Task: estimate the a learned potential, harmonic, at constant volume, on a structure that the potential relaxed and DFT didn't result for IrLi2Pd (No. 166).
Answer: harmonic heat capacity at 298 K by a learned potential 86.4 J/(mol K)